Simulation summary

CsCrF4 (Cmcm) by r²SCAN+U -> total magnetic moment 3.0 μB/formula unit